DFT results

Formula	Space group	System	Functional	Density [g/cm³]
K2U2O7	Amm2	no spin	r²SCAN+U	5.80